First-principles data

Formula	Symmetry	Case	Functional	Remark	Threshold energy hν for an absorption coefficient of 1 per micron [eV]
LiReO4	P3121	gap: HSE06, wavelength: 589, thickness: 500	r2SCAN with independent particles and HSE06's gap, where absorption reaches 1 per μm	-	6.00
schafarzikite-type zinc antimonite	-	-	r2SCAN with independent particles and HSE06's gap, where absorption reaches 1 per μm	by direct transitions alone, 0.13 eV above the indirect gap	3.75
F2 O1 Sn2	#12	gap: G0W0, wavelength: 589, thickness: 500	r2SCAN with independent particles and G0W0's gap, where absorption reaches 1 per μm	by direct transitions alone, 0.12 eV above the indirect gap	4.50
Ba1 Cd1 O2	#63	-	r2SCAN with independent particles and HSE06's gap, where absorption reaches 1 per μm	by direct transitions alone, 0.80 eV above the indirect gap	3.16
ZrSnSe3	Pnma	gap: HSE06, wavelength: 589, thickness: 500	r2SCAN+rVV10 with independent particles and HSE06's gap, where absorption reaches 1 per μm	-	1.40
Ba1 Ge1 H1 In1	#156	-	r2SCAN with independent particles and r2SCAN's gap, where absorption reaches 1 per μm	-	0.62
LaB2O4Cl	C2	gap: HSE06, wavelength: 589, thickness: 500	r2SCAN with independent particles and HSE06's gap, where absorption reaches 1 per μm	-	6.69
O8 Si1 Sn6	#216	-	r2SCAN+rVV10 with independent particles and HSE06's gap, where absorption reaches 1 per μm	by direct transitions alone, 0.57 eV above the indirect gap	2.65